[r²SCAN+rVV10] cesium sodium bismuth chloride Cs₂NaBiCl₆ in No. 225: shear modulus = 13 GPa, Young's modulus = 33 GPa
[r2SCAN] ScNbNi2Pb2 in R3m: shear modulus = 66 GPa, Young's modulus = 166 GPa
[r2SCAN] Fe-Ni compound Fe₄Ni₃ in No. 2: shear modulus = 62 GPa
[r²SCAN+rVV10] K₂HgSiTe₄ in No. 121: shear modulus = 12 GPa, Young's modulus = 31 GPa
[r2SCAN] Y2Ni3AuGa4 in P-4m2: shear modulus = 36.7 GPa, Young's modulus = 99.9 GPa, Poisson ratio = 0.36, density = 8.21 g/cm³, hydrostatic bulk modulus = 118 GPa, universal anisotropy index = 0.51
[r2SCAN] chromium technetium carbide Cr₃Tc₂C₄ in No. 160: shear modulus = 216 GPa, Young's modulus = 536 GPa
[r2SCAN] Th-Al compound ThAl₂ in No. 227: shear modulus = 58.2 GPa, Young's modulus = 142 GPa, Poisson ratio = 0.22, density = 7.32 g/cm³, hydrostatic bulk modulus = 85.5 GPa, universal anisotropy index = 0.24; vs experiment: ThAl2 (AlB2 type, P6/mmm): density 6.85 g/cm³ (powder, X-ray density)
[r²SCAN+U] magnesium vanadium oxide MgV₄O₁₀ in No. 38: shear modulus = 23.8 GPa, Young's modulus = 65.0 GPa, Poisson ratio = 0.36, density = 3.18 g/cm³, hydrostatic bulk modulus = 70.4 GPa, universal anisotropy index = 7.8
[r2SCAN] La3FeGaS7 in P63: shear modulus = 26.0 GPa, Young's modulus = 68.0 GPa, Poisson ratio = 0.31, density = 4.64 g/cm³, hydrostatic bulk modulus = 58.1 GPa, universal anisotropy index = 0.63
[r2SCAN] Ba-Ca-Al-Sn compound Ba₄CaAl₅Sn in No. 187: shear modulus = 24.1 GPa, Young's modulus = 58.5 GPa, Poisson ratio = 0.21, density = 4.14 g/cm³, hydrostatic bulk modulus = 34.2 GPa, universal anisotropy index = 0.05
[r²SCAN+U] niobium molybdenum oxide Nb₉MoO₂₅ in No. 5: shear modulus = 67.1 GPa, Young's modulus = 177 GPa, Poisson ratio = 0.32, density = 4.58 g/cm³, hydrostatic bulk modulus = 159 GPa, universal anisotropy index = 1.1
[r2SCAN] TaNi4Rh in F-43m: shear modulus = 129 GPa, Young's modulus = 331 GPa, Poisson ratio = 0.28, density = 12 g/cm³, hydrostatic bulk modulus = 254 GPa, universal anisotropy index = 0.01